First-principles data

Ga₂Ni₂RuCuTa₂ (space group C222)
functional: r2SCAN
near-Fermi-level density of states (DOS, window half-width ≈ 0.2 eV): 0.459 states/eV per atom
Hill-averaged shear modulus GH: 61.74 GPa
E_VRH: 168.6 GPa
Poisson's ratio νH in the Hill approximation: 0.365
polycrystalline longitudinal sound velocity: 4.951 km s⁻¹
speed of sound (shear waves, polycrystal): 2.281 km s⁻¹